[r²SCAN] Ba2Ag2O3 (C2/m): conventional cell volume = 318.4 Å³, number of formula units Z = 2